{"formula": "HgCu₂Cs₂Cl₆", "sg": "C2/m", "xc": "r2SCAN+rVV10", "unit cell volume (Z = 2) [Å³]": 608.1, "volume per atom [Å³]": 27.64}
{"formula": "Ag₄Hg", "sg": "Immm", "xc": "r2SCAN", "volume of the unit cell [Å³]": 181.6, "number of formula units Z": 2, "volume per atom [Å³]": 18.16}
{"formula": "zircon-type NbBO₄", "xc": "r2SCAN+rVV10", "volume of the unit cell (Z = 4) [Å³]": 211.7}
{"formula": "Pd₃Fe", "sg": "P4/mmm", "xc": "r2SCAN", "unit cell volume [Å³]": 57.54, "number of atoms in the cell": 4, "volume per atom [Å³]": 14.39}